First-principles data

TaCo2B4 (space group Immm) / DFT (r2SCAN) / Δa/a (%) per 1% ΔV/V: 0.33 / Δb/b (%) per 1% ΔV/V: 0.37 / percent change in lattice parameter c per 1% change in volume: 0.29
Mg4Ag2Al (space group R-3m) / DFT (r2SCAN) / elastic stiffness constant C11: 96.4 GPa / elastic stiffness constant C12: 54.8 GPa / elastic stiffness constant C13: 28.3 GPa / elastic stiffness constant C33: 81.2 GPa / elastic stiffness constant C44: 18.8 GPa / elastic stiffness constant C14: -15.1 GPa
lutetium thiophosphate (space group P21/c) / r2SCAN+rVV10 / B/G: 1.80 / longitudinal sound velocity v_L: 3.31 km s⁻¹ / v_t: 1.87 km s⁻¹ / v_m: 2.08 km s⁻¹ / Debye temp.: 218 K / minimal lattice thermal conductivity (k_min): 0.49 W m-1 K-1
Ca2Ag3AsO6 (space group C2/m), CB electrons / HSE06 + spin-orbit coupling / (PF/τ)_max (300 K): 3.4 ×10¹⁰ W/(m K² s) / (PF/τ)_max (600 K): 9.4 ×10¹⁰ W/(m K² s) / (PF/τ)_max (900 K): 17 ×10¹⁰ W/(m K² s)